Simulation summary

With r²SCAN, we obtain for BiCrO4F (C2/m) an average Bader volume per Bi atom of 16.4 Å3, an average Bader volume per Cr atom of 7.3 Å3, an average Bader volume per O atom of 16.6 Å3 and an average Bader volume per F atom of 16.1 Å3.